{"formula": "LaAuZnAs2", "sg": "P3m1", "xc": "r2SCAN", "E_hull [meV/atom]": 42, "cohesive energy [eV per atom]": 3.73, "total density of states (TDOS) at E_F [per eV per atom]": 0.03, "Sommerfeld constant without mass enhancement [mJ/(mol K²)]": 0.35, "mass density [g cm⁻³]": 8.03, "formation energy with SOC [eV per atom]": -0.816}